cubic Rh<sub>7</sub>Ho<sub>4</sub>Ge<sub>6</sub> [Im-3m, no. 229] was studied in DFT-r2SCAN, where its dip position in the reflection spectrum equals 440 nm and its reflectance at the dip equals 44 %.
NbS [I41md] was studied in DFT-r2SCAN, where its dip position in the reflection spectrum equals 670 nm and its reflectance at the dip equals 43 %.